DFT results

Crystal, Symmetry, Method, Result
InZn3Pt4Ba2, P-4m2, DFT (r2SCAN), energy above the convex hull 48 meV per atom; cohesive energy E_c 4.07 eV atom⁻¹; density of states at the Fermi energy 0.40 per eV per atom; γ_bare 9.3 mJ/(mol K²); density 10.57 g cm⁻³; spin-orbit-corrected formation energy per atom -0.680 eV atom⁻¹
RuLaGe, P4/nmm, PBEsol+DMFT, Sommerfeld coefficient 5.697 mJ/(mol K²)
Pd2MnZn2O8, C2/m, "a learned potential, harmonic, at constant volume, without any electrons' part, on a structure that the potential relaxed and DFT didn't", harmonic heat capacity at 298 K by a learned potential 235 J/(mol K)
half-Heusler NiTiGe, F-43m, PET-OMAD-S (machine-learned potential), minimum optical phonon frequency ω_min at the Γ point (imaginary modes negative) 241.3 cm-1; mean coefficient of linear thermal expansion at room temperature 8.681 ppm/K; overall Grueneisen parameter (T = 300 K) 1.492; C_p(300 K) 68.67 J/(mol K); entropy at 298.15 K 78.54 J/(mol K)
PdNi4Fe3, Pmma, DFT (r2SCAN), energy above the convex hull 57 meV per atom; cohesive energy E_c 4.66 eV atom⁻¹; density of states at the Fermi energy 0.46 per eV per atom; γ_bare 8.56 mJ/(mol K²); density 9.07 g cm⁻³
Ti3CaO7, Pnma, "r2SCAN, harmonic", ratio of the frequencies just above and just below the lowest phonon gap in r2SCAN (1 for a gapless spectrum) 1.2; zero-point energy (r2SCAN) 73.2 meV per atom; entropy of lattice vibrations at 298 K at the r2SCAN level 198 J/(mol K)
Sc3Ru2Fe, P4/mmm, PBEsol+DMFT, Sommerfeld coefficient 44.106 mJ/(mol K²)
FeSrTeO6, C2, "harmonic phonons (r2SCAN+U, with PBEsol+U's Born charges)", r2SCAN+U top-to-bottom frequency ratio of the first phonon gap (1 if gapless) 1.03; r2SCAN+U ZPE 68.4 meV per atom; r2SCAN+U vibrational entropy S_vib at 298 K 176.4 J/(mol K); harmonic lattice specific heat at T = 298 K at the r²SCAN+U level 168.3 J/(mol K)